DFT results

Cd₃ZnTe₄ in P-43m / HSEsol / unit cell volume: 259.2 Å³ / number of formula units Z: 1
sodium yttrium oxide (NaYO₂) in P6₃/mmc / DFT-PBEsol / unit cell volume: 110.9 Å³ / number of atoms in the cell: 8
RbCeZnSe₃ in Cmcm / r²SCAN+rVV10 / unit cell volume: 716.4 Å³ / number of formula units Z: 4
AlGa₃N₄ in Amm2 / DFT-PBE / unit cell volume: 188.9 Å³ / number of formula units Z: 2
Co₇Ni in Pmm2 / DFT-r2SCAN / unit cell volume: 84.83 Å³ / number of atoms in the cell: 8
AuFeTe₂ in P-3m1 / PET-OMat-S (machine-learned potential) / unit cell volume (4 atoms): 84.87 Å³
Lu₃InC in Pm-3m / DFT-r2SCAN / unit cell volume: 107.5 Å³ / number of atoms in the cell: 5
CaY₂O₄ in Fd-3m / MACE-MPA-0 (machine-learned potential) / unit cell volume (56 atoms): 909.0 Å³
HgNiO₂ in P6₃/mmc / r²SCAN+rVV10 / unit cell volume: 100.1 Å³ / number of atoms in the cell: 8
dititanium nitride (Ti₂N) in R-3m / DFT-r2SCAN / unit cell volume (hexagonal axes): 112.1 Å³ / number of formula units Z: 3
Ga5AlAs6 in P3m1 / DFT-PBEsol / unit cell volume (Z = 1): 276.3 Å³ / volume per atom: 23.02 Å³
NbMo2AlC2 in P63/mmc / DFT-r2SCAN / unit cell volume (12 atoms): 151.9 Å³ / volume per atom: 12.66 Å³
Zr₃SSe₅ in P3m1 / rVV10 / unit cell volume (Z = 1): 229.8 Å³ / volume per atom: 25.54 Å³
K₃WS₄ in I-43m / DFT-PBEsol / unit cell volume (Z = 2): 441.3 Å³ / volume per atom: 27.58 Å³
RbCl₂F in Cm / DFT-r2SCAN / unit cell volume: 251.2 Å³ / number of formula units Z: 2
ordered Mg₀.₇₅Hg₀.₂₅S in P-43m / DFT-r2SCAN / unit cell volume (8 atoms): 187.5 Å³